- tetragonal BeCaFP (P4/nmm): hybrid DFT (HSE06) p-type Fermi surface complexity factor calculated with the HSE06 hybrid functional 8.5, smallest eigenvalue of the HSE06 hole effective mass tensor 0.36 m₀, min[E_VB1(k) − E_VB2(k)] for the top two valence bands near the VBM (HSE06) 0.04 eV, assured Nv*K* for holes (HSE06) 6.9, assured m*_DOS,h (HSE06) 1.91 m₀